Calculated properties

r2SCAN+rVV10 run on Pd(001)/CaWO4(001) interface finished: spacing = 1.88 Å
r²SCAN run on Mg3Cu4Ga4 in Immm finished: width of hyperbolic range = 0.00 eV, mean interband ε2 from 800 to 2500 nm = 50
r²SCAN run on YLaO3 in R32 finished: formation energy = -3.72 eV/atom
r²SCAN run on ErAgS2 in I41md finished: electron mass (in the ab plane) = 0.34 m_e, electron mass (along c) = 0.23 m_e